| Compound | Space group | Functional | Result |
|---|---|---|---|
| YAuGe | P63mc | rev-vdW-DF2 | unit cell volume 124.8 Å³; number of atoms in the cell 6 |
| CsKTe | P4/nmm | HSE06+D3 | unit cell volume (Z = 2) 262.2 Å³ |
| AgMnO2 | Cmcm | PBEsol | unit cell volume 195.3 Å³; number of atoms in the cell 16 |
| Ga5AlP4As2 | Cm | GFN1-xTB (tight binding) | unit cell volume 543.2 Å³; number of atoms in the cell 24 |
| In2TeSe | R3m | rev-vdW-DF2 | unit cell volume (hexagonal axes) 806.3 Å³; number of atoms in the cell 24 |
| AcTe3 | Cmcm | r2SCAN+rVV10 | unit cell volume 549.0 Å³; number of formula units Z 4; volume per atom 34.31 Å³ |
| BaMn2Pb2 | I4/mmm | vdW-DF-cx | unit cell volume (Z = 2) 261.9 Å³; volume per atom 26.19 Å³ |
| Al3As2Sb | P3m1 | LDA | unit cell volume 145.8 Å³; number of formula units Z 1; volume per atom 24.30 Å³ |
| Sc3P | Pnma | r2SCAN | unit cell volume 330.2 Å³; number of formula units Z 4 |
| Zr2Cu2GeSiSb2 | P-4m2 | r2SCAN | unit cell volume 148.4 Å³; number of atoms in the cell 8 |
| Co2B (dicobalt boride) | I4/mcm | HSE06+D3 | unit cell volume (12 atoms) 104.3 Å³ |
| Ru5Pt2Si2Ge2 | P3m1 | PBEsol | unit cell volume 160.5 Å³; number of atoms in the cell 11 |